Calculated properties

formula; symmetry; method; result
Cs2PdSb2; No. 63; r2SCAN+rVV10; "rms displacement u_rms of Cs along [100] at T = 298 K 0.187 Å; root-mean-square displacement of cesium atoms along b at 298 K 0.188 Å; rms vibrational amplitude of cesium in the c direction at 298 K 0.176 Å; rms displacement u_rms of Pd along [100] at T = 298 K 0.229 Å; root-mean-square displacement of palladium atoms along b at 298 K 0.136 Å; rms vibrational amplitude of palladium in the c direction at 298 K 0.142 Å"
KPO3NH3; No. 14; r²SCAN; "rms displacement u_rms of O along [100] at T = 298 K 0.124 Å; root-mean-square displacement of oxygen atoms along b at 298 K 0.142 Å; rms vibrational amplitude of oxygen in the c direction at 298 K 0.130 Å; rms displacement u_rms of N along [100] at T = 298 K 0.118 Å; root-mean-square displacement of nitrogen atoms along b at 298 K 0.118 Å; rms vibrational amplitude of nitrogen in the c direction at 298 K 0.120 Å"
TbRhO3; Pnma; r²SCAN; "rms displacement u_rms of Tb along [100] at T = 298 K 0.059 Å; root-mean-square displacement of terbium atoms along b at 298 K 0.072 Å; rms vibrational amplitude of terbium in the c direction at 298 K 0.067 Å; rms displacement u_rms of Rh along [100] at T = 298 K 0.051 Å; root-mean-square displacement of rhodium atoms along b at 298 K 0.054 Å; rms vibrational amplitude of rhodium in the c direction at 298 K 0.055 Å"
anti-Ruddlesden–Popper Ca4As2O; I4/mmm; r²SCAN; "rms vibrational amplitude of calcium in the c direction at 298 K 0.103 Å; rms thermal displacement of Ca atoms normal to the c axis at 298 K 0.104 Å; rms vibrational amplitude of arsenic in the c direction at 298 K 0.080 Å; rms thermal displacement of As atoms normal to the c axis at 298 K 0.096 Å; rms vibrational amplitude of oxygen in the c direction at 298 K 0.179 Å; rms thermal displacement of O atoms normal to the c axis at 298 K 0.072 Å"